Computed values

r2SCAN+U gives Cs2RbMo3F12 (R-3m) a hole mass (in the ab plane) of 3.5 m_e.

r2SCAN+U gives Cr2 Ga1 O6 V1 (#146) a hole mass (in the ab plane) of 38 m_e.